Crystal & Symmetry & Theory & Refractive index n$_{a}$ at 589 nm & Index of refraction along b at a wavelength of 589 nm & c-axis refractive index at 589 nm \\
\hline
HfAt2O7 & Cmcm & r2SCAN shifted to the HSE06 gap & 2.08 & 2.48 & 2.28 \\
orthorhombic TlVO$_{3}$ & Pbcm, No. 57 & r2SCAN shifted to the HSE06 gap & 2.25 & 2.29 & 2.10 \\